Computed values

PBE+D3(BJ) predicts that a two-dimensional (2D) nanosheet of zinc indium sulfide (ZnIn2S4) (two layers, parallel, S over a deeper S) has a binding energy of the two layers of 0.514 J/m².
PET-OMat-S+D3(BJ) (machine-learned potential) predicts that a sheet of WS2 (two layers, turned 180°, S over a hollow) has a binding energy of the two layers of 0.494 J/m².
LDA predicts that a two-dimensional (2D) nanosheet of bismuth telluride (Bi2Te3) (two layers, parallel, Te over a deeper Te) has a binding energy of the two layers of 0.300 J/m².
LDA gives a sheet of CdBr2 (two layers, parallel, Br over Cd) a binding energy of the two layers of 0.116 J/m².